We ran HSE06 on Rh2CuF11 (No. 45) and found that its sizes of the largest moments within atomic spheres (Cu) is 0.83 μB, its sizes of the largest moments within atomic spheres (Rh) is 0.79 μB and its sizes of the largest moments within atomic spheres (F) is 0.16 μB.
When Cs2TeF7 (No. 15) is calculated with HSE06, the sizes of the largest moments within atomic spheres (Te) is 0.15 μB and the sizes of the largest moments within atomic spheres (F) is 0.14 μB.
When Fe7CoSr8O24 (No. 221) is calculated with HSE06, the sizes of the largest moments within atomic spheres (Fe) is 3.55 μB and the sizes of the largest moments within atomic spheres (Co) is 2.90 μB.
When Ag2As2O7 (No. 15) is calculated with HSE06, the sizes of the largest moments within atomic spheres (Ag) is 0.51 μB.
We ran HSE06 on V3ScSr4O12 (No. 139) and found that its sizes of the largest moments within atomic spheres (V) is 0.74 μB.
We ran HSE06 on Co3La4O10 (No. 42) and found that its sizes of the largest moments within atomic spheres (Co) is 2.22 μB.
When LiTlFe2Cl8 (C2/m) is calculated with HSE06, the sizes of the largest moments within atomic spheres (Fe) is 3.93 μB and the sizes of the largest moments within atomic spheres (Cl) is 0.15 μB.
When MnHgTlCl5 (No. 15) is calculated with HSE06, the sizes of the largest moments within atomic spheres (Mn) is 4.33 μB.
When AmNi4O8 (No. 12) is calculated with HSE06, the sizes of the largest moments within atomic spheres (Am) is 4.80 μB and the sizes of the largest moments within atomic spheres (Ni) is 1.65 μB.
We ran HSE06 on Mo3Mg4O12 (No. 62) and found that its sizes of the largest moments within atomic spheres (Mo) is 0.45 μB.
When TcCdO4 (No. 15) is calculated with HSE06, the sizes of the largest moments within atomic spheres (Tc) is 0.43 μB.
When OsPaCo2O8 (No. 65) is calculated with HSE06, the sizes of the largest moments within atomic spheres (Co) is 2.55 μB and the sizes of the largest moments within atomic spheres (Os) is 0.39 μB.